DFT results

intermetallic Mg3Rh4Sn (space group No. 166)
functional: DFT-r2SCAN
ΔE_hull: 0.0 meV/atom
cohesive energy: 4.39 eV atom⁻¹
N(E_F): 0.32 per eV per atom
bare Sommerfeld coefficient: 6.00 mJ/(mol K²)
D_calc: 8.27 g/cm³
formation energy with SOC: -0.615 eV atom⁻¹

ordered Ba0.5Sr0.5AgSF (space group No. 99)
functional: DFT-r2SCAN
constant-volume heat capacity (Cv, 50 K): 36.0 J/(mol K)
constant-volume heat capacity (Cv, 100 K): 66.4 J/(mol K)
constant-volume heat capacity (Cv, 200 K): 88.0 J/(mol K)
constant-volume heat capacity (Cv, 298 K): 94.0 J/(mol K)
constant-volume heat capacity (Cv, 600 K): 98.4 J/(mol K)
constant-volume heat capacity (Cv, 1000 K): 99.2 J/(mol K)